DFT results

compound  space group  case  theory  remark  result
amorphous HfSiO4  -  N on O's site, mean over sites  HSE  this method missed its lab check; a learned potential made the glass; often inside a band  vertical level above valence band (charge 0 to +1) -0.14 eV; vertical level below conduction band (charge 0 to +1) 6.07 eV
NaU2Se6  Immm, no. 71  -  r2SCAN+rVV10  -  electrons per atom (filled shells, U 6d) 2.5; electrons per atom (filled shells, U 5f) 2.9; band centre from the Fermi level (filled shells, U 5f) -0.97 eV; electrons per atom (filled shells, Se 4p) 4.3; band centre from the Fermi level (filled shells, Se 4p) -2.85 eV
Zr2GaSb3  P-4m2, no. 115  tantalum on the zirconium site (Ta_Zr), substitution level 1/8  r²SCAN  -  substitution energy 1.6 eV
RbNaHgF6  P312, no. 149  -  r²SCAN  doubtful: a missing or small moment may come from starting with too little spin, or none  lowest optical phonon at the zone centre (negative if imaginary) -108.1 cm⁻¹